Calculated properties

GGA-PBEsol gives a neutral Se-on-Cr antisite defect in CrAsSe (Pca2₁) (24-site supercell) a net magnetic moment of the simulation cell (spin only) of 20 Bohr magnetons and a maximum site-projected spin moment of 2.877 Bohr magnetons.

GGA-PBEsol gives a Gd substitutional on Ti in orthorhombic BaTiO₃ (1/8 substitution) a net magnetic moment of the simulation cell (spin only) of 6.076 Bohr magnetons and a maximum site-projected spin moment of 6.602 Bohr magnetons.

r2SCAN+D4 predicts that Mg2GaHg5Te8 (P1) (close pair) (remark: doubtful) has a net magnetic moment of the simulation cell (spin only) of 0.500 Bohr magnetons and a maximum site-projected spin moment of 0.067 Bohr magnetons.

GGA-PBEsol predicts that a F substitutional on O (site 4 of 4) in LaBiO₄ (P2₁/c) (1/16 substitution) (remark: doubtful) has a net magnetic moment of the simulation cell (spin only) of 0.389 Bohr magnetons and a maximum site-projected spin moment of 0.050 Bohr magnetons.

r²SCAN gives a Pb substitutional on Tl in NaMoTl₂F₆ (Fm3̄m) (1/6 substitution) a net magnetic moment of the simulation cell (spin only) of 9.931 Bohr magnetons and a maximum site-projected spin moment of 1.976 Bohr magnetons.

HLE16 gives a Ti substitutional on Nb in K₃Ta₂NbO₉ (Cmmm) (1/4 substitution) a net magnetic moment of the simulation cell (spin only) of 1.003 Bohr magnetons and a maximum site-projected spin moment of 0.054 Bohr magnetons.

MS0 gives a neutral F interstitial in GaAl4N5 (Cm) (50-atom cell) (remark: doubtful) a net magnetic moment of the simulation cell (spin only) of 1 Bohr magnetons.

HSE predicts that a Cr substitutional on Zn in stannite Cu₂ZnSiTe₄ (I4̄2m) (1/4 substitution) has a net magnetic moment of the simulation cell (spin only) of 4 Bohr magnetons and a maximum site-projected spin moment of 3.997 Bohr magnetons.

r2SCAN+D3(BJ)-ATM predicts that I substituting for Se in WMoS3Se (P-3m1) (1 in 6) (remark: doubtful: the moment doesn't fit the electron count, so bands are partly filled on this k-mesh) has a net magnetic moment of the simulation cell (spin only) of 0.625 Bohr magnetons and a maximum site-projected spin moment of 0.136 Bohr magnetons.

BEEF-vdW predicts that a Fe substitutional on Zn (site 2 of 4) in CdZn₂O₃ (Pm) (1/8 substitution) (remark: doubtful: the moment doesn't fit the electron count, so bands are partly filled on this k-mesh) has a net magnetic moment of the simulation cell (spin only) of 4.496 Bohr magnetons and a maximum site-projected spin moment of 3.687 Bohr magnetons.

HSE predicts that a Te substitutional on Ag in AgC₂N₃ (Pnma) (1/8 substitution) (remark: doubtful) has a net magnetic moment of the simulation cell (spin only) of 1 Bohr magnetons.

r2SCAN+D3(BJ)-ATM predicts that As substituting for Se (site 1 of 2) in Ga2SeS (Pmn21) (1 in 8) (remark: doubtful) has a net magnetic moment of the simulation cell (spin only) of 0.222 Bohr magnetons and a maximum site-projected spin moment of 0.044 Bohr magnetons.

HSE predicts that a neutral vacant F site (site 1 of 3) in a sheet of In₃SeF₇ (33-site supercell) (remark: doubtful) has a net magnetic moment of the simulation cell (spin only) of 1 Bohr magnetons.

mBJ gives a neutral vacant N site (site 3 of 4) in Hf₃Si₃N₈ (C2) (28-site supercell) a net magnetic moment of the simulation cell (spin only) of 1 Bohr magnetons and a maximum site-projected spin moment of 0.343 Bohr magnetons.

GGA-PBEsol gives a neutral vacant Br site (2-fold site) in CaTl₂Br₄ (P1̄) (35-site supercell) a net magnetic moment of the simulation cell (spin only) of 1 Bohr magnetons and a maximum site-projected spin moment of 0.155 Bohr magnetons.

PBEsol+U gives Ge substituting for O in scheelite-type LuVO4 (I41/a) (1 in 16) a net magnetic moment of the simulation cell (spin only) of 2 Bohr magnetons.

SOGGA11 predicts that a neutral vacant I site (2-fold site) in Zn₃PBrI₂ (Pm) (28-site supercell) has a net magnetic moment of the simulation cell (spin only) of 1 Bohr magnetons and a maximum site-projected spin moment of 0.290 Bohr magnetons.

MS0 predicts that a Zn substitutional on Ti in cubic SrTiO₃ (Pm3̄m) (1/8 substitution) (remark: doubtful: the moment doesn't fit the electron count, so bands are partly filled on this k-mesh) has a net magnetic moment of the simulation cell (spin only) of 1.334 Bohr magnetons and a maximum site-projected spin moment of 0.166 Bohr magnetons.

GGA-PBEsol gives a neutral vacant Mn site in Ba₂MnS₃ (Pnma) (48-site supercell) (remark: not the ground state) a net magnetic moment of the simulation cell (spin only) of 33 Bohr magnetons and a maximum site-projected spin moment of 3.984 Bohr magnetons.

r²SCAN gives an In substitutional on Pb in SrPbHf₂O₆ (Amm2) (1/4 substitution) a net magnetic moment of the simulation cell (spin only) of 1 Bohr magnetons and a maximum site-projected spin moment of 0.214 Bohr magnetons.

GGA-PBEsol gives a neutral F vacancy in Rb2CaNiF6 (Fm-3m) (30-atom cell) a net magnetic moment of the simulation cell (spin only) of 5 Bohr magnetons and a maximum site-projected spin moment of 1.670 Bohr magnetons.

WC gives an Ag substitutional on Cd (next to 1 S and 3 Te) in ordered Mg₀.₅Cd₀.₅S₀.₅Te₀.₅ (R3m) (1/8 substitution) (remark: doubtful: the moment doesn't fit the electron count, so bands are partly filled on this k-mesh) a net magnetic moment of the simulation cell (spin only) of 0.556 Bohr magnetons and a maximum site-projected spin moment of 0.131 Bohr magnetons.

MS2 predicts that a Ta substitutional on Y in hexagonal delafossite YCuO₂ (Ta doping level: 25%) (remark: doubtful) has a net magnetic moment of the simulation cell (spin only) of 0.469 Bohr magnetons and a maximum site-projected spin moment of 0.281 Bohr magnetons.

GGA-PBEsol gives a neutral Al vacancy in KAlC2O6 (R-3) (40-atom cell) a net magnetic moment of the simulation cell (spin only) of 3 Bohr magnetons and a maximum site-projected spin moment of 0.191 Bohr magnetons.

r2SCAN+rVV10 predicts that a neutral P vacancy (site 6 of 8) in InGa2Al5P8 (Pm) (32-atom cell) (remark: doubtful) has a net magnetic moment of the simulation cell (spin only) of 1 Bohr magnetons.

WC predicts that a neutral vacant F site in AgF₂H (R3̄m) (32-site supercell) (remark: doubtful: the moment doesn't fit the electron count, so bands are partly filled on this k-mesh) has a net magnetic moment of the simulation cell (spin only) of 0.545 Bohr magnetons and a maximum site-projected spin moment of 0.055 Bohr magnetons.

GGA-PBEsol predicts that a Mo substitutional on Fe (site 1 of 4) in Fe₄Co₄PtNi (P4mm) (1/16 substitution) (remark: doubtful) has a net magnetic moment of the simulation cell (spin only) of 71.17 Bohr magnetons.

rVV10 predicts that As substituting for S (site 5 of 5) in Hf2Zr2S5Se3 (P3m1) (1 in 15) (remark: doubtful) has a net magnetic moment of the simulation cell (spin only) of 0.121 Bohr magnetons and a maximum site-projected spin moment of 0.033 Bohr magnetons.

HISS predicts that Mn substituting for Ti in orthorhombic LaTiO3 (Pnma) (1 in 8) has a net magnetic moment of the simulation cell (spin only) of 3 Bohr magnetons and a maximum site-projected spin moment of 4.360 Bohr magnetons.

TM predicts that a neutral vacant Al site (site 2 of 2) in Ga₄Al₂PAs₅ (R3) (48-site supercell) (remark: doubtful: the moment doesn't fit the electron count, so bands are partly filled on this k-mesh) has a net magnetic moment of the simulation cell (spin only) of 1.251 Bohr magnetons and a maximum site-projected spin moment of 0.144 Bohr magnetons.

r²SCAN gives Li substituting for V in scheelite-type ScVO4 (I41/a) (1 in 10) a net magnetic moment of the simulation cell (spin only) of 4 Bohr magnetons and a maximum site-projected spin moment of 0.754 Bohr magnetons.

r²SCAN predicts that a neutral vacant F site in RbCl₂F (P4/mmm) (32-site supercell) has a net magnetic moment of the simulation cell (spin only) of 1 Bohr magnetons and a maximum site-projected spin moment of 0.489 Bohr magnetons.